Calculated properties

Within r2SCAN, PdV2S4 [P-1] is found to have a unit cell volume (Z = 1) of 121.2 Å³.
Hg7SeSTe5 [Cm] was studied in LDA, where its unit cell volume (Z = 2) equals 878.7 Å³.
LiNa5B6O12 [C2] was studied in r2SCAN, where its cell volume (48 atoms) equals 502.6 Å³.
SrKCO3F [P-6m2] was studied in LDA, where its unit-cell volume equals 104.0 Å³ and its number of atoms in the cell equals 7.
Within r2SCAN, Au3Sb [Pm-3m] is found to have a volume of the unit cell (Z = 1) of 77.80 Å³.
TiNiSi2 [Pmn21] was studied in SevenNet-l3i5 (machine-learned potential), where its unit-cell volume (8 atoms) equals 106.2 Å³.
PbCuSm [Cmc21] was studied in PBEsol, where its unit cell volume equals 279.9 Å³ and its number of formula units Z equals 4.
AgLi4Cl3Br2 [Immm] was studied in PET-MAD-S 1.6 (machine-learned potential), where its unit cell volume equals 389.1 Å³ and its number of atoms in the cell equals 20.